Q: What does r2SCAN give for Ni₂InBi₃ (space group Amm2)?
A: The formation enthalpy is 0.15 eV per atom.

Q: What does PBEsol give for CaCuO2 (space group P4/mmm) (-1.6% biaxial strain in the (110) plane)?
A: The V/N is 11.2 Å3/atom.

Q: What does r2SCAN+rVV10 give for the Ag₂SO₄(001) (Fddd)/Si(111) (Fd-3m) interface?
A: The minimum atom–atom distance between film and substrate is 1.74 Å.

Q: What does r2SCAN give for Ti4PAsBiSb (space group P2/m) (+1.5% biaxial strain in the (001) plane)?
A: The lattice constant a is 6.581 Å, the b-axis length is 3.744 Å, the unit cell dimension c is 6.701 Å, the crystal density is 6.675 g cm⁻³, the average nearest-neighbor distance is 2.560 Å and the distance from phosphorus to the closest atom in its first coordination shell is 2.401 Å.